r2SCAN+rVV10 predicts that Rb2AcSbTe4 in P2/m has a hull distance of 29 meV atom⁻¹, a cohesive energy per atom of 3.44 eV per atom, a mass density of 5.33 g/cc and an E_form (SOC) of -1.148 eV per atom.

r2SCAN+rVV10 gives K2TlAuCl6 in P-1 a hull distance of 63 meV atom⁻¹, a cohesive energy per atom of 2.94 eV per atom, a mass density of 4.10 g/cc and an E_form (SOC) of -1.337 eV per atom.

r2SCAN+rVV10 gives RaSbO2I in Cmcm a hull distance of 0.0 meV atom⁻¹, a cohesive energy per atom of 4.37 eV per atom, a mass density of 6.55 g/cc and an E_form (SOC) of -2.035 eV per atom.

r2SCAN+rVV10 predicts that Sr8AgN2 in C2/m has a hull distance of 137 meV atom⁻¹, a cohesive energy per atom of 2.88 eV per atom and a mass density of 2.90 g/cc.

r2SCAN+rVV10 predicts that FrSb2S4 in P-1 has a hull distance of 0.0 meV atom⁻¹, a mass density of 4.89 g/cc and an E_form (SOC) of -0.624 eV per atom.

DFT-r2SCAN predicts that KCe(CO3)(PO4) in P2_1 has a hull distance of 24 meV atom⁻¹, a cohesive energy per atom of 5.76 eV per atom and a mass density of 3.51 g/cc.

r2SCAN+U predicts that RaCr(PO4)2 in C2/m has a hull distance of 5 meV atom⁻¹, a mass density of 4.73 g/cc and an E_form (SOC) of -2.659 eV per atom.

r2SCAN+rVV10 predicts that Cs2TiSe4 in C2/m has a hull distance of 39 meV atom⁻¹, a cohesive energy per atom of 3.74 eV per atom and a mass density of 4.14 g/cc.

r2SCAN+rVV10 gives Cd3SnBr8 in R-3m a hull distance of 26 meV atom⁻¹, a cohesive energy per atom of 2.58 eV per atom, a mass density of 5.03 g/cc and an E_form (SOC) of -0.962 eV per atom.

r2SCAN+rVV10 predicts that Cs4Y3USe8 in R-3m has a hull distance of 6 meV atom⁻¹, a cohesive energy per atom of 4.67 eV per atom, a mass density of 5.33 g/cc and an E_form (SOC) of -1.929 eV per atom.

DFT-r2SCAN gives Li2BeGeO4 in I-4 a hull distance of 18 meV atom⁻¹, a cohesive energy per atom of 5.13 eV per atom and a mass density of 3.56 g/cc.

r2SCAN+rVV10 predicts that RbLiHgBr4 in P2_1/m has a hull distance of 40 meV atom⁻¹, a cohesive energy per atom of 2.58 eV per atom, a mass density of 4.78 g/cc and an E_form (SOC) of -1.279 eV per atom.

DFT-r2SCAN predicts that RbAcCr2O8 in P-3m1 has a hull distance of 20 meV atom⁻¹, a cohesive energy per atom of 5.22 eV per atom, a mass density of 3.67 g/cc and an E_form (SOC) of -2.385 eV per atom.

DFT-r2SCAN predicts that zinc metatitanate in R-3c has a hull distance of 67 meV atom⁻¹, a cohesive energy per atom of 5.53 eV per atom and a mass density of 5.23 g/cc. Experiment gives ZnTiO3 (R-3) a density of 5.12 g/cm³ (298 K).

r2SCAN+U gives NiTi3V2(PO4)6 in R3 a hull distance of 28 meV atom⁻¹ and a mass density of 3.32 g/cc.

r2SCAN+rVV10 gives C8H8N8O7 in P-1 a hull distance of 524 meV atom⁻¹, a cohesive energy per atom of 4.61 eV per atom and a mass density of 1.82 g/cc.